First-principles data

Within r2SCAN meta-GGA, CuInTiSe3 (space group P21/m) is found to have a mean net atomic charge of Cu from Bader analysis of 0.34 e, a mean net atomic charge of In from Bader analysis of 0.72 e, a mean net atomic charge of Ti from Bader analysis of 1.69 e and a mean net atomic charge of Se from Bader analysis of -0.91 e.
tetragonal Nb₂RuB₂ (space group P4/mbm) was studied in r2SCAN meta-GGA, where its mean net atomic charge of Nb from Bader analysis equals 1.38 e, its mean net atomic charge of Ru from Bader analysis equals -0.65 e and its mean net atomic charge of B from Bader analysis equals -1.05 e.
cubic TaO (space group Pm3̄m) was studied in r2SCAN meta-GGA, where its mean net atomic charge of Ta from Bader analysis equals 1.36 e and its mean net atomic charge of O from Bader analysis equals -1.36 e.
monoclinic Li₂VOF₄ (space group Cc) was studied in r²SCAN+U, where its mean net atomic charge of Li from Bader analysis equals 0.92 e, its mean net atomic charge of V from Bader analysis equals 2.30 e, its mean net atomic charge of O from Bader analysis equals -1.01 e and its mean net atomic charge of F from Bader analysis equals -0.78 e.
Within r2SCAN meta-GGA, Ca2Cu2Au (space group C2/m) is found to have a mean net atomic charge of Ca from Bader analysis of 1.36 e, a mean net atomic charge of Cu from Bader analysis of -0.74 e and a mean net atomic charge of Au from Bader analysis of -1.25 e.
orthorhombic Cs₂CuCrSe₄ (space group Fddd) was studied in r²SCAN+rVV10, where its mean net atomic charge of Cs from Bader analysis equals 0.80 e, its mean net atomic charge of Cu from Bader analysis equals 0.43 e, its mean net atomic charge of Cr from Bader analysis equals 1.16 e and its mean net atomic charge of Se from Bader analysis equals -0.80 e.
tetragonal KSr₂BiF₈ (space group I4/mmm) was studied in r2SCAN meta-GGA, where its mean net atomic charge of K from Bader analysis equals 0.89 e, its mean net atomic charge of Sr from Bader analysis equals 1.73 e, its mean net atomic charge of Bi from Bader analysis equals 2.27 e and its mean net atomic charge of F from Bader analysis equals -0.83 e.
orthorhombic CsKSe (space group Pnma) was studied in r²SCAN+rVV10, where its mean net atomic charge of Cs from Bader analysis equals 0.73 e, its mean net atomic charge of K from Bader analysis equals 0.77 e and its mean net atomic charge of Se from Bader analysis equals -1.50 e.
Within r2SCAN meta-GGA, monoclinic KEuP₄O₁₂ (space group P2₁/c) is found to have a mean net atomic charge of K from Bader analysis of 0.91 e, a mean net atomic charge of Eu from Bader analysis of 2.31 e, a mean net atomic charge of P from Bader analysis of 3.87 e and a mean net atomic charge of O from Bader analysis of -1.56 e.
tetragonal Ti₆CoZn (space group I4/mmm) was studied in r2SCAN meta-GGA, where its mean net atomic charge of Ti from Bader analysis equals 0.42 e, its mean net atomic charge of Co from Bader analysis equals -1.33 e and its mean net atomic charge of Zn from Bader analysis equals -1.16 e.
tetragonal YMg₄Ga₂ (space group P4₂/mnm) was studied in r2SCAN meta-GGA, where its mean net atomic charge of Y from Bader analysis equals 1.59 e and its mean net atomic charge of Ga from Bader analysis equals -3.16 e.
Within r²SCAN+rVV10, BaSrCuSi (space group R3m) is found to have a mean net atomic charge of Ba from Bader analysis of 0.96 e, a mean net atomic charge of Sr from Bader analysis of 0.75 e, a mean net atomic charge of Cu from Bader analysis of -0.57 e and a mean net atomic charge of Si from Bader analysis of -1.13 e.
orthorhombic SrPtP₂ (space group Cmcm) was studied in r2SCAN meta-GGA, where its mean net atomic charge of Sr from Bader analysis equals 1.45 e, its mean net atomic charge of Pt from Bader analysis equals -0.55 e and its mean net atomic charge of P from Bader analysis equals -0.45 e.
Within r²SCAN+rVV10, Cs2AuZnO (space group P21/m) is found to have a mean net atomic charge of Cs from Bader analysis of 0.76 e, a mean net atomic charge of Au from Bader analysis of -0.78 e, a mean net atomic charge of Zn from Bader analysis of 0.58 e and a mean net atomic charge of O from Bader analysis of -1.33 e.
monoclinic Rb₃Sr₂PaS₆ (space group C2/m) was studied in r²SCAN+rVV10, where its mean net atomic charge of Rb from Bader analysis equals 0.80 e, its mean net atomic charge of Sr from Bader analysis equals 1.53 e, its mean net atomic charge of Pa from Bader analysis equals 2.38 e and its mean net atomic charge of S from Bader analysis equals -1.31 e.
tetragonal Ba₄YCuW₂O₁₂ (space group P4/mmm) was studied in r2SCAN meta-GGA, where its mean net atomic charge of Ba from Bader analysis equals 1.61 e, its mean net atomic charge of Y from Bader analysis equals 2.21 e, its mean net atomic charge of Cu from Bader analysis equals 0.85 e, its mean net atomic charge of W from Bader analysis equals 3.08 e and its mean net atomic charge of O from Bader analysis equals -1.30 e.
V6WCr5 (space group Cmmm) was studied in r2SCAN meta-GGA, where its mean net atomic charge of V from Bader analysis equals 0.51 e, its mean net atomic charge of W from Bader analysis equals -1.24 e and its mean net atomic charge of Cr from Bader analysis equals -0.37 e.
Zr4BiAsP2 (space group P-6m2) was studied in r2SCAN meta-GGA, where its mean net atomic charge of Zr from Bader analysis equals 1.62 e, its mean net atomic charge of Bi from Bader analysis equals -1.15 e, its mean net atomic charge of As from Bader analysis equals -1.49 e and its mean net atomic charge of P from Bader analysis equals -1.91 e.
orthorhombic LiHgPu₂O₈ (space group Cmmm) was studied in r²SCAN+U, where its mean net atomic charge of Li from Bader analysis equals 0.93 e, its mean net atomic charge of Hg from Bader analysis equals 1.16 e, its mean net atomic charge of Pu from Bader analysis equals 2.75 e and its mean net atomic charge of O from Bader analysis equals -0.95 e.
trigonal IrGe₄ (space group P3₁21) was studied in r2SCAN meta-GGA, where its mean net atomic charge of Ir from Bader analysis equals -0.96 e and its mean net atomic charge of Ge from Bader analysis equals 0.24 e.
Rh14CuZn (space group P4/mmm) was studied in r2SCAN meta-GGA, where its mean net atomic charge of Rh from Bader analysis equals -0.05 e, its mean net atomic charge of Cu from Bader analysis equals 0.24 e and its mean net atomic charge of Zn from Bader analysis equals 0.51 e.
Within r²SCAN+rVV10, SbAs3Te6 (space group P21/m) is found to have a mean net atomic charge of Sb from Bader analysis of 0.59 e, a mean net atomic charge of As from Bader analysis of 0.18 e and a mean net atomic charge of Te from Bader analysis of -0.19 e.
rhombohedral NaAsF₆ was studied in r2SCAN meta-GGA, where its mean net atomic charge of Na from Bader analysis equals 0.93 e, its mean net atomic charge of As from Bader analysis equals 3.28 e and its mean net atomic charge of F from Bader analysis equals -0.70 e.
orthorhombic Mg₂CoRhAs₂ (space group Ibam) was studied in r2SCAN meta-GGA, where its mean net atomic charge of Mg from Bader analysis equals 1.62 e, its mean net atomic charge of Co from Bader analysis equals -0.07 e, its mean net atomic charge of Rh from Bader analysis equals -0.81 e and its mean net atomic charge of As from Bader analysis equals -1.18 e.
monoclinic Y₈NiSn₂ (space group C2/m) was studied in r2SCAN meta-GGA, where its mean net atomic charge of Y from Bader analysis equals 0.94 e, its mean net atomic charge of Ni from Bader analysis equals -2.78 e and its mean net atomic charge of Sn from Bader analysis equals -2.38 e.
Within r²SCAN+rVV10, trigonal NaAgInCl₆ (space group P312) is found to have a mean net atomic charge of Na from Bader analysis of 0.89 e, a mean net atomic charge of Ag from Bader analysis of 0.85 e, a mean net atomic charge of In from Bader analysis of 1.75 e and a mean net atomic charge of Cl from Bader analysis of -0.58 e.
Sr2Pt4CuSn3 (space group P-4m2) was studied in r2SCAN meta-GGA, where its mean net atomic charge of Sr from Bader analysis equals 1.45 e, its mean net atomic charge of Pt from Bader analysis equals -1.17 e, its mean net atomic charge of Cu from Bader analysis equals 0.12 e and its mean net atomic charge of Sn from Bader analysis equals 0.55 e.
Sr3La4Te8 (space group C2/m) was studied in r²SCAN+rVV10, where its mean net atomic charge of Sr from Bader analysis equals 1.44 e, its mean net atomic charge of La from Bader analysis equals 1.65 e and its mean net atomic charge of Te from Bader analysis equals -1.37 e.
LaAg3Ga (space group Cmcm) was studied in r2SCAN meta-GGA, where its mean net atomic charge of La from Bader analysis equals 1.56 e, its mean net atomic charge of Ag from Bader analysis equals -0.44 e and its mean net atomic charge of Ga from Bader analysis equals -0.24 e.
orthorhombic Y₂AlSi₂ (space group Immm) was studied in r2SCAN meta-GGA, where its mean net atomic charge of Y from Bader analysis equals 1.52 e, its mean net atomic charge of Al from Bader analysis equals 0.68 e and its mean net atomic charge of Si from Bader analysis equals -1.87 e.
orthorhombic Pd₅AuGa₆ (space group Cmmm) was studied in r2SCAN meta-GGA, where its mean net atomic charge of Pd from Bader analysis equals -0.52 e, its mean net atomic charge of Au from Bader analysis equals -0.74 e and its mean net atomic charge of Ga from Bader analysis equals 0.56 e.
Within r2SCAN meta-GGA, tetragonal MgPd₁₄Sn (space group P4/mmm) is found to have a mean net atomic charge of Mg from Bader analysis of 1.62 e, a mean net atomic charge of Pd from Bader analysis of -0.18 e and a mean net atomic charge of Sn from Bader analysis of 0.93 e.